DFT results

Li2SrSnSe4 (I-42m) by r2SCAN+rVV10 → E above hull 0.0 meV atom⁻¹, crystal binding energy relative to isolated atoms 3.76 eV/atom, density 4.41 g/cm^3, heat of formation with spin-orbit effects included -1.322 eV/atom
orthorhombic LaInO3(001) slab (Pnma) by DFT (r2SCAN) → γ_surf 1.23 J/m^2
Ca2MnVO6 (P21/m) by r2SCAN+U (remark: Some of its fitted couplings may be false, so none of these values can be relied on) → Néel temperature 48 K, mean-field ordering temperature 70 K, Weiss constant θ -56 K, spin wave (SW) bandwidth W_SW 9.9 meV, max. magnon speed 4.9 km/s, slowest spin-wave velocity v_sw 1.8 km/s
CaFeO3 (Pnma) by DFT (r2SCAN) → shear modulus 87 GPa, Young's modulus E 221 GPa
spinel Y2CdS4(100) slab (Fd-3m), terminated by a half layer of Cd, with Y2S4 beneath, from the bulk band edges by r2SCAN+rVV10 → E_vac − E_CBM 4.30 eV
Ca3Cr2O8 (C2/c) by hybrid DFT (HSE06) → formation energy ΔE_cp relative to the most competing phases 24 meV atom⁻¹
CaYB2S6 (R-3), at 2 GPa by DFT (r2SCAN) → density of states within about 0.2 eV of the Fermi energy 0.694 states/eV per atom
Fe5CoPt6 (Immm) by DFT (r2SCAN) → unit-cell edge length a 3.841 angstrom, cell length b 7.450 angstrom, cell length c 11.60 angstrom, density 15.10 g/cm^3, average nearest-neighbor distance 2.661 angstrom
Ba2MgAu (Amm2) by DFT (r2SCAN) → ρ(300 K) 70.1 μΩ·cm
GeTeF6 (R-3), at 10 GPa by PBE0 → computed bandgap 3.84 eV
Tl2PuCl6 (C2/m) by r2SCAN+rVV10 shifted to the HSE06 gap → n(0) 1.96, ε_∞ 3.82, n(589 nm) 2.02, optical anisotropy Δn in the long-wavelength limit 0.053, birefringence Δn at 589 nm 0.073, threshold energy for direct absorption of 1 per micrometer 2.55 eV
beta-GeSe2 (P21/c), As on Ge's site, site 4e at 0.16 0.5 0.3, in the growth that favours it most by r2SCAN+rVV10 with HSE06 band edges → defect formation energy at the valence band maximum (q = +1) -0.15 eV, defect formation energy at the valence band maximum (q = 0) 0.81 eV, defect formation energy at the valence band maximum (q = -1) 2.26 eV
MoFePtNi(100) slab (I-4m2), 3.6 Å thick film by DFT (r2SCAN) (remark: doubtful) → magnetic moment per atom 0.69 μB/atom
ScTi2B6 (P6/mmm) by SevenNet-l3i5 (machine-learned potential) → V/N 9.0 Å³/atom
Rb4NaCr3Br12 (Im-3m) by r2SCAN+U+rVV10 → rubidium electric field gradient (V_zz) -0.02 ×10²¹ V/m², sodium electric field gradient (V_zz) 0.00 ×10²¹ V/m², chromium electric field gradient (V_zz) 2.17 ×10²¹ V/m², η_Q(Cr) 0.00, Cr quadrupolar coupling constant C_Q (absolute value) 7.86 MHz, highest Cr NQR frequency 3.93 MHz
cubic TiS2 (Fd-3m), (100) surface, ending in TiS2 over TiS2 by DFT (r2SCAN) → γ_surf 0.44 J/m^2
Pt9AuGa2 (P4/mmm) by DFT (r2SCAN) → first-neighbor distance r(Pt–Ga) 2.70 angstrom, Pt–Pt nearest-neighbor distance 2.74 angstrom, first-neighbor distance r(Pt–Au) 2.78 angstrom
Heusler TiCo2Al, +1% strain applied along the [001] axis by EAM (force field) → V/N 13.8 Å³/atom
MoIr2 (P6/mmm) by DFT (r2SCAN) → computed bandgap 0.00 eV
olivine NiPO4 by r2SCAN+U (remark: without LO-TO splitting) → highest Γ-point phonon frequency 1041 cm-1
NbRhSi (Pnma) by r2SCAN+SOC (remark: The undoped crystal's own electrons and holes change the coefficient by 10 μV/K or more up to 10²¹ per cm³ at 300 K, up to 10²¹ at 600 K and up to 10²¹ at 900 K, and the second set's often at heavier doping and lower temperature too. Those values hang on the overlap, and on giving electrons and holes the same relaxation time. HSE06 gives these bands no gap) → S_undoped(300 K) with DOS scattering 3 uV/K, S_undoped(600 K) with DOS scattering -5 uV/K, S_undoped(900 K) with DOS scattering -7 uV/K
C18H28CuF2N4O6 (P-1) by r2SCAN+rVV10 → first-neighbor distance r(H–O) 0.98 angstrom, first-neighbor distance r(N–H) 1.02 angstrom, first-neighbor distance r(H–C) 1.08 angstrom, first-neighbor distance r(C–O) 1.26 angstrom, first-neighbor distance r(C–F) 1.35 angstrom, C–C nearest-neighbor distance 1.38 angstrom
Ca2Pt3Zn (R-3m) by HSE12s → V/N 18.5 Å³/atom
Sc12Co5Te (Immm) by DFT (r2SCAN) → magnetization 0.027 T, spin polarization at E_F 50 %
In3BAsSb3 (Pm) by DFT (r2SCAN) → wavenumber of the lowest-lying optical phonon at the Brillouin zone centre (negative if imaginary) 24.60 cm-1
NaGeAs3 (P21/m) by r2SCAN+rVV10 → E above hull 29 meV atom⁻¹, crystal binding energy relative to isolated atoms 3.09 eV/atom, density 4.41 g/cm^3
gamma-MnO(OH) (P21/c) by r2SCAN+U → mean onsite force constant of the manganese atoms 324 N/m, mean onsite force constant of the oxygen atoms 275 N/m, mean onsite force constant of the hydrogen atoms 192 N/m
Zr8Co2RhCu (C222) by DFT (r2SCAN) → V/N 19.0 Å³/atom
ZrVPb (I4/mmm), constrained to the ZrVSb lattice by hybrid DFT (HSE06) (remark: without LO-TO splitting) → highest Γ-point phonon frequency 293 cm-1
Au3In (Pm-3m) by DFT (r2SCAN) → computed band gap including spin-orbit coupling 0.00 eV
Nb14MoIr (P4/mmm) by DFT (r2SCAN) → bulk modulus 193 GPa
alpha-MoB by HSE12 → wavenumber of the lowest-lying optical phonon at the Brillouin zone centre (negative if imaginary) 171.2 cm-1